compound; symmetry; case; functional; frequency at 50% cumulative lattice thermal conductivity for 100 nm grains [1/cm]; frequency at 90% cumulative lattice thermal conductivity for 100 nm grains [1/cm]
LiAsF6; R-3; at 300 K; DFT (r2SCAN); 64; 244
magnesium scandium indium sulfide MgScInS4; Imma; at 600 K; DFT (r2SCAN); 59; 158
As4CsIO6; P6/mmm; at 600 K; r2SCAN+rVV10; 113; 226
Sr2Sn3O8; C2/m; at 300 K; DFT (r2SCAN); 74; 188
BrOPr; P4/nmm; at 600 K; r2SCAN+rVV10; 81; 398
Ba2Hf3S8; C2/m; at 600 K; r2SCAN+rVV10; 37; 113
B7BrCu3O13; F-43c; at 300 K; DFT (r2SCAN); 126; 702
Al4C2SSe; I-4; at 600 K; DFT (r2SCAN); 116; 264
GeSb; C2/m; at 300 K; r2SCAN+rVV10; 50; 83
MoS3SeW; P3m1; at 300 K; r2SCAN+rVV10; 110; 162
sulvanite-type Cu3S4Ta; -; at 300 K; DFT (r2SCAN); 50; 78
BaSi4O9; P321; at 600 K; DFT (r2SCAN); 139; 466
intermetallic RbGa3; I-4m2; at 600 K; DFT (r2SCAN); 40; 89
barium magnesium vanadium oxide BaMg2V2O8; R-3; at 600 K; DFT (r2SCAN); 118; 393
langasite-type Ba3Ga2Ge4O14; -; at 600 K; DFT (r2SCAN); 55; 172
dysprosium phosphide DyP5; P2_1/m; at 300 K; DFT (r2SCAN); 71; 174
barium zinc indium oxide Ba3Zn5In2O11; F-43m; at 300 K; DFT (r2SCAN); 46; 125
ZnMn2O6; P-31m; at 600 K; r2SCAN+U; 100; 326
barium calcium zinc arsenide BaCaZnAs2; Cmc2_1; at 600 K; r2SCAN+rVV10; 48; 136
nickel palladium sulfide NiPd3S4; P4_2/m; at 300 K; DFT (r2SCAN); 74; 140
Ba6N6ORe2; R-3; at 300 K; DFT (r2SCAN); 42; 96
Cd3O2S; Cc; at 300 K; DFT (r2SCAN); 51; 123
ThTi2O6; C2/c; at 600 K; DFT (r2SCAN); 65; 336
sodium mercury arsenide Na4HgAs2; R-3m; at 300 K; r2SCAN+rVV10; 38; 114